First-principles data

CsI4 (P21/c), (102) surface, ending in I over CsI, from the bulk band edges by HSE06 → conduction band minimum below the vacuum level 3.78 eV